Simulation summary

According to r2SCAN+rVV10, Ag8Sn3RuTe4S8 [Fmm2] has a volume of the unit cell (Z = 4) of 2485 Å³.
At the PBEsol level, hexagonal PdPt2La3Mg3 [#189] shows a cell volume V of 205.6 Å³, a number of atoms in the cell of 9 and a volume per atom of 22.85 Å³.